## Ti2Ni2GeSi (P-4m2), temperature: 300
DFT (r2SCAN) results
κ_L along the highest-κ direction at room temperature (r2SCAN, BTE): 25.41 W/mK
isotopically pure average lattice thermal conductivity at room temperature (r2SCAN, BTE): 27.98 W/mK
four-phonon contribution to the total scattering rate of heat-carrying phonons at room temperature (BTE, r2SCAN): 3.1 %
Λ at κ_cum/κ_L = 0.5 (r2SCAN phonon BTE, 300 K): 55.7 nm
lattice contribution to the thermal conductivity along a at room temperature (Boltzmann transport, r2SCAN functional): 25.41 W/mK
r2SCAN lattice thermal conductivity κ_L in the b direction at room temperature from the phonon Boltzmann equation: 25.41 W/mK

## TiGe2O6 (C2/c)
DFT (r2SCAN) results
κ_L along the highest-κ direction at room temperature (r2SCAN, BTE): 4.86 W/mK
increase in κ_L from natural abundance to isotopically pure at room temperature in r2SCAN: 0.57 %

## Sr3Ge2O7 (I4/mmm), temperature: 300
DFT (r2SCAN) results
κ_L along the highest-κ direction at room temperature (r2SCAN, BTE): 9.07 W/mK
isotopically pure average lattice thermal conductivity at room temperature (r2SCAN, BTE): 7.80 W/mK
four-phonon contribution to the total scattering rate of heat-carrying phonons at room temperature (BTE, r2SCAN): 6.0 %
Λ at κ_cum/κ_L = 0.5 (r2SCAN phonon BTE, 300 K): 32.1 nm
lattice contribution to the thermal conductivity along a at room temperature (Boltzmann transport, r2SCAN functional): 9.07 W/mK
r2SCAN lattice thermal conductivity κ_L in the b direction at room temperature from the phonon Boltzmann equation: 9.07 W/mK